DFT results

## Y-Pd-Au compound YPd<sub>2</sub>Au [P4/mmm, #123]
r2SCAN results
unscreened plasma frequency: 3.31 eV
v<sub>F</sub>,rms: 6.50 ×10⁵ m/s
resistivity–mean free path product (ρλ): 33.7 ×10⁻¹⁶ Ω m²
lowest plasma frequency ω<sub>p</sub>: 3.27 eV
plasma frequency along the direction where it is highest: 3.33 eV
product of bulk resistivity and mean free path (ρ<sub>0λ</sub>) along the optimal axis: 32.9 ×10⁻¹⁶ Ω m²